* NiSbSe4 (space group P2/m): DFT-HSE06 size of the largest magnetic moment inside any nickel atomic sphere 1.01 μ_B
* 15R-SiC: DFT-r2SCAN largest linear electro-optic coefficient 0.34 pm/V, maximum n³r 5.74 pm/V, maximum electro-optic figure of merit n³r/ε (ε along the field) 0.58 pm/V
* La2ZnIrO6 (space group P21/c): DFT-r2SCAN net magnetic moment μ 0.10 μB per atom
* Y2Ni4Ge3P (space group #99): DFT-r2SCAN DOS at EF 0.53 per eV per atom
* WSTe on WS2: r²SCAN+rVV10 with HSE06 band edges (remark: this method failed a lab check: barrier for holes) valence band step from WSTe to WS2 -1.172 eV
* Fe(PO4)F (space group #15), T = 300 K: r²SCAN+U third-order anharmonic force in classically sampled thermal configurations as a percent of the harmonic force 19, Γ_4ph as a percentage of Γ_total for heat-carrying phonons 16, coherence contribution to lattice thermal conductivity in percent 9
* beta-Co2As2O7 (space group #12): DFT-r2SCAN (remark: doubtful: two programs disagree under PBEsol) lowest optical phonon frequency at Γ (imaginary shown as negative) -313.9 cm^-1
* Ge2SbO6 (space group P42/mnm): r²SCAN+rVV10 minimum plasma frequency over polarization directions 2.03 eV, middle principal plasma frequency normalised by the highest 1, flat-surface solar absorptance 74 %, daylight transmittance at a film thickness of 10 nm 79 %, −Re(ε)/Im(ε) at a wavelength of 633 nm 0.00, R at 633 nm 14 %